DFT results

formula, space group, method, remark, bulk modulus [GPa]
Cr2 Fe1 Mo1, #225, MACE-MPA-0 (machine-learned potential), not the ground state, 216
La1 Rh2 Si1, #63, r²SCAN, -, 139
Al3 La2 Ni7, #10, r²SCAN, -, 126
C6 Mo1 Nb1 Ta4, #156, PBEsol, -, 342
Ag1 Cs2 F6 Rb1, #225, LDA, doubtful: the cell is unstable against strain in DFT, 49
Mg3ZnO4, Cmmm, r²SCAN, -, 173
Au2 Sb1 Y1, #139, r²SCAN, -, 95
Au1 Fr1, #225, r²SCAN, -, 10
Fe1 Ga2 Y6, #189, r²SCAN, -, 56
LaYRu4P4, P4/mmm, r²SCAN, -, 141
Ni1 Rh2 Y3, #164, r²SCAN, -, 105
Ga2 Ni3 Pt1, #65, r²SCAN, -, 197